Simulation summary

Calculations on GeSi3 (P3m1) with PBE yield a unit cell volume of 85.02 Å³ and a number of atoms in the cell of 4.
With PET-OMAD-S (machine-learned potential), we obtain for AuAsTe (C2/c) (remark: doubtful: it relaxed to a cell whose proportions differ from the given one's by over 8%) a volume of the conventional unit cell (24 atoms) of 571.1 Å³.
With r2SCAN, we obtain for Ga2Fe6N (P4/mmm) a conventional cell volume of 104.0 Å³ and a number of atoms in the cell of 9.
Calculations on WHfO5 (Cm) with PBEsol yield a conventional cell volume (Z = 2) of 197.7 Å³ and a volume per atom of 14.12 Å³.
Calculations on NbS2H (R3m) with r2SCAN+D3(BJ) yield a unit-cell volume (hexagonal axes) of 179.6 Å³, a number of atoms in the cell of 12 and a volume per atom of 14.97 Å³.
Calculations on SrZr3N4 (R-3m) with r2SCAN yield a unit cell volume (hexagonal axes, Z = 3) of 317.3 Å³.
With r2SCAN, we obtain for Al4CdP4Te (R3m) a unit-cell volume (hexagonal axes) of 683.5 Å³ and a number of formula units Z of 3.
With rev-vdW-DF2, we obtain for SnSi3C6 (R3m) a unit cell volume (hexagonal axes, 30 atoms) of 326.5 Å³.
With r2SCAN, we obtain for CuAuS (Cmcm) a volume of the conventional unit cell of 222.6 Å³ and a number of atoms in the cell of 12.
With PBEsol, we obtain for TiHfSi2O8 (C222) a cell volume of 255.4 Å³, a number of atoms in the cell of 24 and a volume per atom of 10.64 Å³.
With r2SCAN, we obtain for Sc3CoAl3Si2 (P-62m) a cell volume V of 147.6 Å³ and a number of atoms in the cell of 9.
Calculations on ReW2TaSe8 (Pmm2) with PBE+D3(BJ) yield a volume of the conventional unit cell of 237.5 Å³ and a number of formula units Z of 1.